Simulation summary

crystal, functional, average linear thermal expansion coefficient at 300 K [ppm/K], heat-capacity-weighted average of the mode Grüneisen parameters at 300 K, CP(T = 300 K) [J/(mol K)], entropy at 298.15 K [J/(mol K)], experiment
rutile SnO₂, PET-OMAD-S (machine-learned potential), 4.011, 0.835, 56.88, 55.92, "linear thermal expansion coefficient 3.4 10⁻⁶/K (300 K, average over axes), Grüneisen parameter 0.88, heat capacity 52.59 J/(mol K) (cassiterite, 298 K), standard entropy 49.04 J/(mol K) (tetragonal, 298 K)"